| compound | space group | method | result |
|---|---|---|---|
| Y2NiRhO6 | P21/c | r²SCAN+U | Y 4d PDOS at E$_{F}$ (states/eV/Y atom) 0.020; Ni 3d PDOS at E$_{F}$ (states/eV/Ni atom) 0.040; Rh 4d PDOS at E$_{F}$ (states/eV/Rh atom) 0.73; O 2p PDOS at E$_{F}$ (states/eV/O atom) 0.10 |
| rhombohedral intermetallic Sc$_{4}$Ru$_{2}$CuAl | R$\bar{3}$m | DFT (r2SCAN) | Sc 3d PDOS at E$_{F}$ (states/eV/Sc atom) 0.50; Ru 4d PDOS at E$_{F}$ (states/eV/Ru atom) 0.30; Cu 3d PDOS at E$_{F}$ (states/eV/Cu atom) 0.19; Al 3p PDOS at E$_{F}$ (states/eV/Al atom) 0.54 |